Calculated properties

PET-OMAD-S (machine-learned potential) gives orthorhombic HfO$_{6}$Si$_{2}$ (space group No. 21) a cell volume V of 304.7 Å³ and a number of atoms in the cell of 18.
r2SCAN+SOC gives monoclinic AgPd$_{10}$Zn (space group No. 12) a unit cell volume (24 atoms) of 359.2 Å³ and a volume per atom of 14.97 Å³.
PET-OMat-S (machine-learned potential) gives tetragonal Co$_{2}$FeNi (space group No. 139) a volume of the conventional unit cell (8 atoms) of 88.40 Å³.
PBEsol gives rhombohedral Co$_{7}$CuNb$_{3}$Ti (space group No. 160) a cell volume (hexagonal axes) of 439.0 Å³, a number of formula units Z of 3 and a volume per atom of 12.19 Å³.
r2SCAN predicts that tetragonal CdMgTe$_{2}$ (space group No. 115) has a volume of the unit cell of 276.1 Å³ and a number of formula units Z of 2.
HSE12 predicts that CaScCu2Si2 (space group P-3m1) has a volume of the conventional unit cell of 107.0 Å³ and a number of atoms in the cell of 6.
r2SCAN predicts that monoclinic B$_{2}$Rb$_{2}$S$_{5}$Se (space group No. 4) has a volume of the conventional unit cell of 489.3 Å³ and a number of formula units Z of 2.
PBEsol predicts that tetragonal Cr$_{3}$N$_{4}$Ta$_{4}$W (space group No. 107) has a volume of the unit cell (24 atoms) of 269.2 Å³.
PBE+D3(BJ) predicts that Bi4Sb2Te9 (space group C2/m) has a cell volume of 988.7 Å³ and a number of formula units Z of 2.
HSE12s+SOC gives tetragonal AuIn$_{4}$Pd (space group No. 123) a unit cell volume of 135.4 Å³ and a number of formula units Z of 1.
r2SCAN predicts that orthorhombic MgSiSr (space group No. 62) has a conventional cell volume of 304.6 Å³ and a number of atoms in the cell of 12.
r2SCAN gives tetragonal C$_{2}$WZr (space group No. 123) a volume of the unit cell (4 atoms) of 45.96 Å³.
HSE06 gives orthorhombic CuNi$_{2}$ (space group No. 71) a volume of the unit cell of 70.42 Å³, a number of formula units Z of 2 and a volume per atom of 11.74 Å³.
PBEsol gives trigonal ordered TaGe$_{0.5}$Sn$_{0.5}$ (space group No. 156) a unit cell volume (4 atoms) of 87.83 Å³.
PBEsol gives Cs3Ag3P2 (space group R-3m) a volume of the conventional unit cell (hexagonal axes, 24 atoms) of 727.0 Å³.
SevenNet-0 (machine-learned potential) gives tetragonal neodymium cobalt oxide (Nd2CoO4) (space group I4/mmm) a unit-cell volume (Z = 2) of 187.3 Å³.
r2SCAN+D3(BJ) predicts that C8H18N2S4 (space group C2/m) has a unit-cell volume of 685.7 Å³ and a number of formula units Z of 2.
GFN1-xTB (tight binding) gives cubic AsIn$_{4}$P$_{3}$ (space group No. 215) a cell volume of 215.3 Å³ and a number of formula units Z of 1.
PET-MAD-S 1.6 (machine-learned potential) predicts that tetragonal GeNa$_{2}$PbTe$_{4}$ (space group No. 121) has a volume of the unit cell of 499.5 Å³ and a number of atoms in the cell of 16.
SevenNet-l3i5+D3(BJ) (machine-learned potential) gives LiAgSr2As2 (space group P-4m2) a conventional cell volume (Z = 1) of 140.8 Å³.
r2SCAN gives rhombohedral GaNiRu$_{2}$Zr$_{4}$ (space group No. 166) a volume of the conventional unit cell (hexagonal axes) of 421.0 Å³ and a number of formula units Z of 3.
rSCAN gives Li2RuIn (space group F-43m) a unit cell volume of 246.8 Å³ and a number of atoms in the cell of 16.
rigid-ion Morse (force field) gives orthorhombic MgO$_{2}$Zn (space group No. 42) a unit cell volume of 760.6 Å³ and a number of formula units Z of 16.
OFR2 gives cubic SiV (space group No. 198) a unit cell volume of 103.9 Å³ and a number of formula units Z of 4.
HISS predicts that NiAs-type NbS (space group P63/mmc) has a unit cell volume (Z = 2) of 60.70 Å³.
MACE-MPA-0 (machine-learned potential) predicts that Fe6Co2N (space group I4/mmm) has a cell volume of 198.2 Å³ and a number of formula units Z of 2.
r2SCAN gives hexagonal CoMoN$_{2}$ (space group No. 194) a cell volume of 76.32 Å³, a number of atoms in the cell of 8 and a volume per atom of 9.540 Å³.
r2SCAN predicts that Zr7Ir3 (space group P63mc) has a conventional cell volume (Z = 2) of 423.8 Å³ and a volume per atom of 21.19 Å³.
vdW-DF-cx gives orthorhombic Cd$_{2}$PbRb$_{4}$Sn (space group No. 38) a unit cell volume (16 atoms) of 635.9 Å³ and a volume per atom of 39.74 Å³.
PBE gives rhombohedral ordered TiPtGe$_{0.5}$Si$_{0.5}$ (space group No. 160) a unit cell volume (hexagonal axes) of 315.1 Å³ and a number of atoms in the cell of 18.
PBEsol gives Na2Ag3Br5 (space group C2/m) a volume of the conventional unit cell (20 atoms) of 479.1 Å³ and a volume per atom of 23.95 Å³.
PBEsol gives orthorhombic Al$_{2}$Co$_{3}$InIr$_{3}$Sc$_{3}$ (space group No. 44) a unit-cell volume (Z = 2) of 345.7 Å³ and a volume per atom of 14.40 Å³.